DFT results

r²SCAN run on K₂Li₄LaAcAs₄ (No. 12), under biaxial strain of -0.5% in the (001) plane finished: longest La bond length in the first coordination shell = 3.410 Å, (001) out-of-plane strain = 0.242 %